## Ta2GaC (space group R-3m, #166)
PET-MAD-S 1.6 (machine-learned potential) results
Debye temperature Θ_D from the average sound velocity: 307.9 K

## ordered HfSe0.5S0.5 (space group Imma, #74)
r2SCAN results
Debye temperature Θ_D from the average sound velocity: 280.6 K

## LiBa2AgP2 (space group P-6m2, #187)
SOGGA11 results
Debye temperature Θ_D from the average sound velocity: 268.9 K

## ordered AlP0.25As0.5Sb0.25 (space group P-4m2, #115)
PBEsol results
Debye temperature Θ_D from the average sound velocity: 371.1 K

## LiSr2AgP2 (space group P-6m2)
PBEsol results
Debye temperature Θ_D from the average sound velocity: 351.9 K

## Pd2AuAl (space group P4/mmm, #123)
SOGGA results
Debye temperature Θ_D from the average sound velocity: 294.2 K

## CrRh2 (space group I4/mmm)
HSE12s results
Debye temperature Θ_D from the average sound velocity: 509.8 K